Calculated properties

Compound & Space group & System & Method & Result & measured \\
\hline
CaSnC2O6 & R-3 & +1.5% biaxial strain in the (0001) plane & G0W0+BSE & exciton binding energy (lowest direct state) 1.009 eV; lowest dipole-allowed exciton energy 5.293 eV; n(589 nm) with excitonic effects 1.909 & - \\
tantalum oxide (Ta2O5) & Cmmm & (100) in-plane biaxial strain of +1.2% & HSE06+BSE & exciton binding energy (lowest direct state) 0.458 eV; lowest dipole-allowed exciton energy 3.882 eV; n(589 nm) with excitonic effects 2.348 & unstrained Ta2O5 (phase not stated): refractive index = 2.28 (at 400 nm) \\
SrN6 & P21/m & +1% uniaxial strain along [100] & HSE06+BSE & exciton binding energy (lowest direct state) 2.512 eV; R at 589 nm 8.436 %; n at 589 nm 1.819 & - \\
BN & Fmm2 & (010) in-plane biaxial strain of -2% & HSE06+BSE & exciton binding energy (lowest direct state) 0.730 eV; lowest dipole-allowed exciton energy 5.226 eV; n(589 nm) with excitonic effects 2.180 & unstrained BN (cubic (zincblende), F-43m): refractive index = 2.117 (at 589 nm, 300 K); unstrained BN (hBN, P63/mmc): exciton binding energy = 149 meV, or 0.149 eV (single crystal, optical absorption and cathodoluminescence) \\
Cl & Cmce & 6 GPa & G0W0+BSE & exciton binding energy (lowest direct state) 1.661 eV; lowest dipole-allowed exciton energy 5.144 eV; n(589 nm) with excitonic effects 2.077 & - \\